Calculated properties

| Formula | Space group | Case | Theory | Remark | Result |
|---|---|---|---|---|---|
| In₆O₁₂Re | R3̄ | - | DFT (r2SCAN) | - | E_hull 43 meV atom⁻¹; cohesive energy E_c 4.74 eV/atom; crystal density 7.57 g/cm3; DFT+SOC formation energy -1.785 eV/atom |
| AuF₂Li | R3̄m | - | DFT (r2SCAN) | - | E_hull 22 meV atom⁻¹; cohesive energy E_c 3.68 eV/atom; crystal density 8.42 g/cm3; DFT+SOC formation energy -1.990 eV/atom |
| GaHf₂V₃ | R3̄m | - | DFT (r2SCAN) | - | CIE L* 78; a* 1; CIE b* 1; C* 2 |
| L12 PtNi3 | Pm-3m | Rh substituting for Ni, 1 in 24 | BEEF-vdW | - | average DOS within approximately ±0.4 eV of the Fermi level 1.450 states/eV per atom; spin polarisation of the electronic states near the Fermi level -53.94 %; total spin magnetic moment of the cell 19.76 μB; largest local magnetic moment (spin contribution) 0.778 μB |
| AlGaSb₂ | P4̄m2 | - | r2SCAN+rVV10 and r2SCAN | - | electron–LO-phonon coupling constant α_e 0.056; e⁻ polaron binding energy 1.8 meV; electron polaron mass 0.13 m_e; valence-band Fröhlich constant 0.090; E_b (hole polaron) 2.9 meV; polaronic hole mass 0.33 m_e |
| Cu₂S₃Si | Cmc2₁ | - | r2SCAN + SOC | - | equilibrium electron-hole pair density of the undoped crystal at 900 K 1.7e+16 cm⁻³ |
| Y3Ag4ScS8 | R-3m | - | hybrid DFT (HSE06) | - | calculated fundamental gap including spin–orbit effects 2.67 eV |
| C₂GeTa₃ | P6₃/mmc | - | DFT (r2SCAN) | - | epitaxial strain on 4H-SiC(0001) at the optimal symmetry-conserving lattice match 2.2 %; minimum matching area on 4H-SiC(0001) within 2% lattice mismatch 107 Å²; strain ε of the best simple, symmetry-retaining epitaxial fit to 4H-SiC(0001) 2.2 %; strain ε of the best simple epitaxial fit to 4H-SiC(0001) 2.2 % |
| AsSb₃Te₆ | P2₁/m | - | r2SCAN+rVV10 | - | formation enthalpy -0.06 eV/atom |
| tetragonal CaHI(001)/sillenite Bi₁₂SiO₂₀(110) interface | - | - | r2SCAN+rVV10 | - | work of interfacial separation 0.19 J/m^2; minimum distance across the interface d_min 3.46 Å; interface dipole 0.04 eV |
| At₂Cs₂Na₂O | I4/mmm | - | SG4 | - | wavenumber of the lowest-lying optical phonon at the Brillouin zone centre (negative if imaginary) -34.51 1/cm |
| F₆IrLi | R3̄ | - | DFT (r2SCAN) | - | electron DOS effective mass 19 m_e; effective conduction band density of states (300 K) 2.1e+21 cm⁻³; ΔE to next CB (same spin) 0.00 eV; hole effective mass 27 m_e; density of states effective mass of holes 15 m_e; effective density of states in the valence band at 300 K 1.4e+21 cm⁻³ |
| ScZrPd6 | P4/mmm | - | DFT (r2SCAN) | - | mean atoms-in-molecules (AIM) basin volume for Sc 10.0 Å³; mean atoms-in-molecules (AIM) basin volume for Zr 12.4 Å³; mean atoms-in-molecules (AIM) basin volume for Pd 17.4 Å³ |
| alpha-As₂BaZn₂ | - | zinc interstitial (Znᵢ) | r2SCAN with HSE06 band edges | further charges may be stable | unpaired electron count at charge +2 0.00; unpaired electron count at charge +1 1 |
| AuCu₃Hf₂ | P4mm | - | DFT (r2SCAN) | - | number of electrons in occupied 5d states per Hf atom 3.3; mean energy of the filled hafnium 5d states measured from the Fermi level -3.00 eV; number of electrons in occupied 3d states per Cu atom 9.7; mean energy of the filled copper 3d states measured from the Fermi level -3.86 eV; number of electrons in occupied 5d states per Au atom 9.5; mean energy of the filled gold 5d states measured from the Fermi level -5.98 eV |
| AsLaO₄ | I4₁/amd | - | DFT (r2SCAN) | - | m_n* parallel to the (001) plane 0.68 m_e; m_e* along c 0.54 m_e |
| Ca₅Co₂O₂₄Se₈Tl | C2 | - | r2SCAN+U | - | G 17 GPa; E 46 GPa |
| Ba₃Sb₄Se₉ | P2₁/c | - | r2SCAN+rVV10 | - | electron effective mass along a 0.19 m_e; electron effective mass along [010] 6.1 m_e; effective electron mass along c* 24 m_e |
| CeF₆NiTl | P3̄1c | - | hybrid DFT (HSE06) | - | calculated band-gap energy 4.11 eV |
| MnO₈S₂ | C2/m | - | r2SCAN+U+rVV10 | - | 46 component of the elastic stiffness tensor in Voigt notation -2.2 GPa |
| CsGdS₄ | P4/nbm | - | hybrid DFT (HSE06) | - | net magnetization 0.00 μ_B/atom |
| Mo₂VW₂(510) | C2/m | - | DFT (r2SCAN) | - | electron work function 4.67 eV |
| C₁₄H₁₄F₆N₂O₆S₂ | P1̄ | - | r2SCAN+rVV10 | - | E_hull 247 meV atom⁻¹; cohesive energy E_c 4.72 eV/atom; crystal density 1.81 g/cm3 |
| LiNa₂P | P6₃/mmc | - | DFT (r2SCAN) | - | formation enthalpy -0.58 eV/atom |